Simulation summary

crystal & space group & method & result \\
\hline
Ga$_{3}$P$_{2}$As & No. 156 & DFT (LDA) & unit-cell volume (Z = 1) 122.1 Å³; volume per atom 20.36 Å³ \\
Mn$_{9}$O$_{8}$Cl$_{2}$ & No. 166 & r2SCAN+U & unit cell volume (hexagonal axes, Z = 3) 716.5 Å³ \\
MgZnTe$_{2}$ & No. 122 & DFT-PBEsol & volume of the conventional unit cell 489.1 Å³; number of formula units Z 4 \\
AgPbBrCl$_{2}$ & No. 6 & DFT-HSE06 & unit cell volume (5 atoms) 172.7 Å³; volume per atom 34.53 Å³ \\
RaAc$_{2}$S$_{4}$ & No. 62 & DFT-HSE06 & volume of the conventional unit cell (Z = 4) 862.1 Å³ \\
Sr$_{3}$NiO$_{4}$ & No. 167 & PET-OMat-S (machine-learned potential) & cell volume V (hexagonal axes) 768.0 Å³; number of atoms in the cell 48; volume per atom 16.00 Å³ \\
Sr$_{2}$Ge (distrontium germanide) & No. 194 & SevenNet-0 (machine-learned potential) & volume of the conventional unit cell (6 atoms) 196.4 Å³; volume per atom 32.73 Å³ \\
Ca$_{2}$AgGe & No. 123 & DFT-r2SCAN & unit cell volume (Z = 1) 96.76 Å³; volume per atom 24.19 Å³ \\
RbNaRhF$_{6}$ & No. 149 & vdW-DF2 & unit cell volume 169.2 Å³; number of atoms in the cell 9; volume per atom 18.80 Å³ \\
alpha-germanium monosulfide & - & r2SCAN+D4 & unit cell volume (Z = 4) 170.1 Å³; volume per atom 21.26 Å³ \\
CaHfSb2 & R-3m & DFT-r2SCAN & cell volume V (hexagonal axes) 335.8 Å³; number of atoms in the cell 12 \\
Ba$_{6}$RhP$_{2}$Br$_{3}$ & No. 12 & r2SCAN+rVV10 & cell volume V (Z = 2) 860.2 Å³ \\
RuSe2 & C2/m & r2SCAN+D3(BJ) & cell volume V (12 atoms) 242.3 Å³; volume per atom 20.19 Å³ \\
SmBiMn2Si2O10 & C2 & DFT-r2SCAN & cell volume 376.3 Å³; number of atoms in the cell 32 \\
RuNiZn$_{2}$ & No. 123 & vdW-DF & unit cell volume (Z = 1) 53.99 Å³ \\
ScNi4Cd & F-43m & DFT-HSE06 & unit cell volume 317.9 Å³; number of formula units Z 4 \\
Nb$_{3}$Mo$_{3}$Al$_{2}$C$_{4}$ & No. 156 & DFT-PBEsol & unit cell volume (12 atoms) 152.7 Å³; volume per atom 12.72 Å³ \\
Ta$_{3}$WB$_{4}$ & No. 8 & DFT-r2SCAN & volume of the unit cell 176.2 Å³; number of formula units Z 2; volume per atom 11.01 Å³ \\
HfTi$_{3}$N$_{2}$ & No. 38 & PET-OMAD-S (machine-learned potential) & volume of the unit cell 153.6 Å³; number of formula units Z 2 \\
InB$_{3}$N$_{3}$As & No. 160 & HISS+SOC & cell volume (hexagonal axes, Z = 3) 237.2 Å³ \\
ScTi2N3 & Immm & DFT-r2SCAN & unit cell volume 121.0 Å³; number of formula units Z 2; volume per atom 10.08 Å³ \\
Cu$_{3}$Zn$_{2}$Ga$_{3}$S$_{8}$ & No. 16 & DFT-r2SCAN & cell volume (Z = 1) 301.0 Å³ \\
Mg$_{3}$CdS$_{4}$ & No. 215 & DFT-PBEsol & cell volume 184.4 Å³; number of formula units Z 1 \\
Mg5ZnTeS2Se3 & P1 & AM05 & volume of the unit cell 305.5 Å³; number of atoms in the cell 12; volume per atom 25.46 Å³ \\
In5SnSb2AsTe & P1 & DFT-r2SCAN & unit cell volume (10 atoms) 343.2 Å³ \\
WB (tungsten monoboride) & No. 11 & DFT-PBEsol & volume of the conventional unit cell (Z = 2) 41.05 Å³ \\
SrAl2H2 & P-3m1 & DFT-PBEsol & unit cell volume (Z = 1) 79.82 Å³ \\
Mg$_{4}$Cd$_{4}$S$_{4}$Te$_{3}$Se & No. 44 & PET-OMAD-S (machine-learned potential) & volume of the conventional unit cell 880.7 Å³; number of formula units Z 2 \\
Sc$_{4}$O$_{4}$TeSe & No. 65 & DFT-r2SCAN & cell volume V 312.2 Å³; number of formula units Z 2; volume per atom 15.61 Å³ \\
RuPdGa$_{2}$ & No. 123 & PET-MAD-S 1.6 (machine-learned potential) & cell volume V 55.27 Å³; number of formula units Z 1; volume per atom 13.82 Å³ \\
Cd$_{4}$ZnSTe$_{4}$ & No. 5 & Stillinger-Weber (force field) & unit cell volume 617.3 Å³; number of atoms in the cell 20 \\
cubic perovskite rubidium cobalt fluoride & - & r2SCAN+U & volume of the unit cell (5 atoms) 70.05 Å³; volume per atom 14.01 Å³ \\